PET-OMat-S (machine-learned potential) run on rhombohedral ordered In0.5Al0.5N [#166], (0001) in-plane biaxial strain of +2%, no out-of-plane cell relaxation finished: E_strained − E_unstrained = 12.71 meV atom⁻¹, mean in-plane stress (negative in compression) = 9.056 GPa
r2SCAN+D3(BJ) run on antifluorite Na2Se, (001) biaxial strain, ε = +2% finished: E_strained − E_unstrained = 3.099 meV atom⁻¹, mean in-plane stress (negative in compression) = 1.074 GPa
r²SCAN run on cristobalite-type BPO4 [#82], (110) biaxial strain, ε = +1.5% finished: E_strained − E_unstrained = 2.153 meV atom⁻¹, mean in-plane stress (negative in compression) = 2.740 GPa
CHGNet 0.3.0 (machine-learned potential) run on tetragonal LaCo2B2 [#139], +2% [001] uniaxial strain finished: E_strained − E_unstrained = 1.917 meV atom⁻¹, σ (uniaxial, tension positive) = 2.403 GPa
GGA-PBE run on monoclinic Ga5AlP3As3 [#6], (010) biaxial strain, ε = +1.2% finished: E_strained − E_unstrained = 2.737 meV atom⁻¹, mean in-plane stress (negative in compression) = 1.769 GPa
PBEsol+D3 run on trigonal GeSSe [#156], -1.5% [0001] uniaxial strain finished: E_strained − E_unstrained = 0.731 meV atom⁻¹, σ (uniaxial, tension positive) = -0.525 GPa
PET-OMAD-S (machine-learned potential) run on O3-NaCoO2 [R-3m], -0.5% biaxial strain in the (0001) plane finished: E_strained − E_unstrained = 0.467 meV atom⁻¹, mean in-plane stress (negative in compression) = -1.630 GPa
GGA-PBEsol run on rhombohedral KNbO3 [R3m], +0.5% uniaxial strain along [0001] finished: E_strained − E_unstrained = 0.155 meV atom⁻¹, σ (uniaxial, tension positive) = 1.029 GPa
GGA-PBEsol run on zinc-blende ZnS [#216], (001) in-plane biaxial strain of +2.4%, no out-of-plane cell relaxation finished: E_strained − E_unstrained = 9.196 meV atom⁻¹
PET-MAD-S 1.6 (machine-learned potential) run on fluorite-type LuH2, (001) biaxial strain, ε = +0.75% finished: E_strained − E_unstrained = 0.777 meV atom⁻¹, mean in-plane stress (negative in compression) = 1.612 GPa
DFT-LDA run on B1 CaSe, (001) biaxial strain, ε = -1.2% finished: E_strained − E_unstrained = 3.277 meV atom⁻¹, mean in-plane stress (negative in compression) = -1.869 GPa
CHGNet 0.3.0 (machine-learned potential) run on alpha-GeTe, (11-20) biaxial strain, ε = +3% (remark: doubtful) finished: E_strained − E_unstrained = 2.929 meV atom⁻¹, mean in-plane stress (negative in compression) = 0.583 GPa
MEAM (force field) run on Pt [Fm-3m], +1.5% uniaxial strain along [110] finished: E_strained − E_unstrained = 1.853 meV atom⁻¹, σ (uniaxial, tension positive) = 2.545 GPa
PET-OMat-S (machine-learned potential) run on antifluorite Mg2Sn, (001) biaxial strain, ε = +2% finished: E_strained − E_unstrained = 3.646 meV atom⁻¹, mean in-plane stress (negative in compression) = 1.194 GPa
EAM (force field) run on face-centered cubic Ag, sheared by +3% between the [110] and [001] axes finished: E_strained − E_unstrained = 2.732 meV atom⁻¹, shearing stress (τ) = 1.706 GPa
GGA-PBEsol run on trigonal BeZn2S2Se [#156], (0001) biaxial strain, ε = +3% finished: E_strained − E_unstrained = 14.67 meV atom⁻¹, mean in-plane stress (negative in compression) = 4.177 GPa
r2SCAN+rVV10 run on tetragonal ordered ZnS0.5Se0.5 [#115], (001) in-plane biaxial strain of -3%, no out-of-plane cell relaxation finished: E_strained − E_unstrained = 20.57 meV atom⁻¹, mean in-plane stress (negative in compression) = -5.626 GPa
PET-MAD-S 1.6 (machine-learned potential) run on monoclinic TiPtSi2 [#11], (001) biaxial strain, ε = +1.5% (remark: doubtful: it relaxed to a cell whose proportions differ from the given one's by over 8%) finished: E_strained − E_unstrained = 1.616 meV atom⁻¹, mean in-plane stress (negative in compression) = 1.138 GPa
PET-MAD-S 1.6+D3(BJ) (machine-learned potential) run on half-Heusler HfPtGe [F-43m], +1.6% uniaxial strain along [001] finished: E_strained − E_unstrained = 1.565 meV atom⁻¹, σ (uniaxial, tension positive) = 1.630 GPa
DFT-LDA run on rhombohedral ordered Ga0.5Al0.5P [#160], (11-20) biaxial strain, ε = -0.75% finished: E_strained − E_unstrained = 1.381 meV atom⁻¹, mean in-plane stress (negative in compression) = -1.415 GPa
PET-MAD-S 1.6 (machine-learned potential) run on Al6P2As3Sb [Cm], -0.8% uniaxial strain along [001] finished: E_strained − E_unstrained = 0.625 meV atom⁻¹, σ (uniaxial, tension positive) = -1.092 GPa
PET-OMat-S (machine-learned potential) run on tetragonal TiSb2 [#140], (001) biaxial strain, ε = +1% finished: E_strained − E_unstrained = 2.047 meV atom⁻¹, mean in-plane stress (negative in compression) = 1.407 GPa
GFN1-xTB (tight binding) run on BeTe [F-43m], -0.5% uniaxial strain along [111] finished: E_strained − E_unstrained = 0.286 meV atom⁻¹, σ (uniaxial, tension positive) = -0.875 GPa
PET-OMat-S (machine-learned potential) run on Si2N2O [Cmc21], +2% uniaxial strain along [010] finished: E_strained − E_unstrained = 3.245 meV atom⁻¹, σ (uniaxial, tension positive) = 4.321 GPa